Computed values

Ba2TmCu3O6 (P4/mmm), (101) surface, ending in CuO over Ba by r2SCAN => work function 3.52 eV